Task: estimate the MACE-MPA-0 (a learned potential that was trained on PBE), at its own relaxed structure and not DFT's result for alpha-SbO2.
Answer: cell volume V 329.8 Å³ and number of atoms in the cell 24

Task: estimate the r²SCAN+rVV10 result for RbLiCu2I4 (I222).
Answer: unit cell volume (16 atoms) 558.1 Å³

Task: estimate the r²SCAN+rVV10 result for tetragonal SrFe2P2 (I4/mmm).
Answer: unit cell volume (Z = 2) 174.6 Å³ and volume per atom 17.46 Å³

Q: What does HSE06+D3(BJ) give for rhombohedral BSe (R-3m)?
A: The cell volume V (hexagonal axes) is 184.7 Å³ and the number of atoms in the cell is 12.

Q: What does r²SCAN give for monoclinic RbCrUO6(NO3) (P21/c)?
A: The cell volume (Z = 4) is 889.7 Å³ and the volume per atom is 17.11 Å³.

Q: What does HSE06 give for orthorhombic BaCaSnP2 (Cmc21)?
A: The cell volume V (20 atoms) is 568.0 Å³.

Q: What does PET-OMat-S (machine-learned potential) give for monoclinic Co2Ni2SiGe (Pm)?
A: The conventional cell volume is 135.2 Å³ and the number of formula units Z is 2.

Q: What does r²SCAN+rVV10 give for triclinic Mg3WP4 (P-1)?
A: The unit-cell volume is 1280 Å³, the number of formula units Z is 8 and the volume per atom is 20.00 Å³.

Task: estimate the r²SCAN result for monoclinic La8Sn2Ge (C2/m).
Answer: volume of the unit cell 713.5 Å³ and number of atoms in the cell 22

Q: What does PET-OMat-S (machine-learned potential) give for Hf3ZrMn8 (P3m1)?
A: The volume of the conventional unit cell is 169.2 Å³ and the number of formula units Z is 1.

Task: estimate the WC result for ZrTiN2 (P4/mmm).
Answer: cell volume V 43.25 Å³, number of formula units Z 1 and volume per atom 10.81 Å³

Q: What does MACE-MPA-0+D3(BJ) (machine-learned potential) give for rhombohedral ScBi3O6 (R3)?
A: The volume of the unit cell (hexagonal axes) is 457.2 Å³, the number of formula units Z is 3 and the volume per atom is 15.24 Å³.

Q: What does HSE06+D3 give for cubic Yb2Ti2O7 (Fd-3m)?
A: The unit cell volume (88 atoms) is 978.6 Å³.

Q: What does PET-MAD-S 1.6 (machine-learned potential) give for monoclinic YCuTeS (Cm)?
A: The conventional cell volume is 384.8 Å³ and the number of formula units Z is 4.

Task: estimate the r²SCAN result for La3ZnRhS7 (P63).
Answer: volume of the unit cell 554.9 Å³ and number of atoms in the cell 24

Q: What does HSE06 give for tetragonal YZr2Pt2Rh (I4mm)?
A: The unit cell volume (24 atoms) is 465.3 Å³.

Task: estimate the PBEsol result for orthorhombic LaMoN3 (Ama2).
Answer: cell volume (20 atoms) 318.6 Å³

Task: estimate the r²SCAN result for rhombohedral AgIn(SO4)2 (R-3).
Answer: volume of the unit cell (hexagonal axes) 442.8 Å³ and number of formula units Z 3

Q: What does r²SCAN give for cubic Cr4NiGaS8 (F-43m)?
A: The volume of the unit cell (Z = 4) is 974.6 Å³.

Task: estimate the MACE-MPA-0 (machine-learned potential) result for WGe (P213).
Answer: conventional cell volume 124.6 Å³ and number of atoms in the cell 8

Q: What does PBE give for Hf2MoCN2 (P3m1)?
A: The unit cell volume is 68.70 Å³ and the number of formula units Z is 1.

Task: estimate the PET-MAD-S 1.6 (machine-learned potential) result for orthorhombic Si4CSn3 (Pmm2).
Answer: cell volume 174.9 Å³, number of atoms in the cell 8 and volume per atom 21.86 Å³

Q: What does BLYP give for Ti3Ir2Ga3 (P-62m)?
A: The volume of the conventional unit cell (Z = 1) is 134.7 Å³.

Q: What does r²SCAN give for trigonal Ta5Ru7 (P-3m1)?
A: The unit cell volume (Z = 1) is 188.7 Å³.